[DFT-r2SCAN] Pd₄AuSb (space group #12): mean Bader charge (Pd) = -0.11 e, mean Bader charge (Au) = -0.25 e, mean Bader charge (Sb) = 0.69 e
[DFT-r2SCAN] BiCmV₂O₈ (space group #119): electrons per atom (filled shells, Bi 6s) = 1.8, band centre from the valence band top (filled shells, Bi 6s) = -7.90 eV, electrons per atom (filled shells, Bi 6p) = 1.1, band centre from the valence band top (filled shells, Bi 6p) = -4.42 eV, electrons per atom (filled shells, Cm 6d) = 1.1, band centre from the valence band top (filled shells, Cm 6d) = -3.25 eV
[a fit to the RPA's screening (on r2SCAN's bands)] Ge(SeO₄)₂ (space group #15): inverse range of the screening = 1.37 Å⁻¹
[r2SCAN+U+rVV10] Co(OH)F (space group #160): net magnetic moment = 0.00 μB per atom